Computed values

MgHg2Te3 [Cc] | r²SCAN+rVV10 | energy above the ground-state hull: 13 meV per atom | E$_{coh}$: 2.24 eV atom⁻¹ | mass per unit volume: 6.53 g/cc | spin-orbit-corrected formation energy per atom: -0.445 eV atom⁻¹
C$_{9}$H$_{9}$ClN$_{4}$O [P$\bar{1}$] | r²SCAN+rVV10 | energy above the ground-state hull: 288 meV per atom | E$_{coh}$: 4.84 eV atom⁻¹ | mass per unit volume: 1.63 g/cc
C$_{14}$H$_{8}$N$_{2}$ [P2$_{1}$/c] | r²SCAN+rVV10 | energy above the ground-state hull: 253 meV per atom | E$_{coh}$: 5.57 eV atom⁻¹ | mass per unit volume: 1.41 g/cc
V$_{3}$Sr$_{5}$O$_{13}$ [P6$_{3}$/m] | r2SCAN meta-GGA | energy above the ground-state hull: 20 meV per atom | E$_{coh}$: 5.89 eV atom⁻¹ | mass per unit volume: 4.07 g/cc
SiAsSe [Pnna] | r²SCAN+rVV10 | energy above the ground-state hull: 0.0 meV per atom | E$_{coh}$: 3.84 eV atom⁻¹ | mass per unit volume: 4.10 g/cc
TaMnCa$_{2}$O$_{6}$ [P$\bar{1}$] | r²SCAN+U | energy above the ground-state hull: 21 meV per atom | mass per unit volume: 5.80 g/cc | spin-orbit-corrected formation energy per atom: -3.071 eV atom⁻¹; vs observed: CaMn0.5Ta0.5O3 (alloy, orthorhombic perovskite, Pnma): density = 5.811 g/cm³ (X-ray density)
Zn$_{2}$SrNa$_{2}$O$_{4}$ [C2/m] | r2SCAN meta-GGA | energy above the ground-state hull: 47 meV per atom | E$_{coh}$: 3.88 eV atom⁻¹ | mass per unit volume: 4.18 g/cc
Rb2UIBr5 [Cm] | r²SCAN+U | energy above the ground-state hull: 8 meV per atom | mass per unit volume: 4.32 g/cc
NiZnF$_{5}$ [P2$_{1}$/c] | r²SCAN+U | energy above the ground-state hull: 33 meV per atom | mass per unit volume: 4.58 g/cc
NpMgRbBr$_{6}$ [P$\bar{3}$1c] | r²SCAN+U | energy above the ground-state hull: 33 meV per atom | mass per unit volume: 3.99 g/cc
VRb$_{2}$TeSe$_{2}$ [C2/m] | r²SCAN+rVV10 | energy above the ground-state hull: 27 meV per atom | E$_{coh}$: 3.54 eV atom⁻¹ | mass per unit volume: 4.00 g/cc | spin-orbit-corrected formation energy per atom: -1.119 eV atom⁻¹
Np$_{2}$BaF$_{11}$ [Ima2] | r²SCAN+U | energy above the ground-state hull: 11 meV per atom | mass per unit volume: 4.91 g/cc
V$_{2}$O$_{3}$F$_{3}$ [P1] | r²SCAN+U | energy above the ground-state hull: 17 meV per atom | mass per unit volume: 3.46 g/cc
Rb3CuHg2F9 [C2/m] | r2SCAN meta-GGA | energy above the ground-state hull: 11 meV per atom | E$_{coh}$: 3.23 eV atom⁻¹ | mass per unit volume: 5.90 g/cc | spin-orbit-corrected formation energy per atom: -2.224 eV atom⁻¹
Cs2AcScTe4 [P2/m] | r²SCAN+rVV10 | energy above the ground-state hull: 48 meV per atom | E$_{coh}$: 4.04 eV atom⁻¹ | mass per unit volume: 5.34 g/cc | spin-orbit-corrected formation energy per atom: -1.579 eV atom⁻¹
PbY2NpO8 [Cmmm] | r2SCAN meta-GGA | energy above the ground-state hull: 52 meV per atom | E$_{coh}$: 6.04 eV atom⁻¹ | mass per unit volume: 7.14 g/cc | spin-orbit-corrected formation energy per atom: -2.867 eV atom⁻¹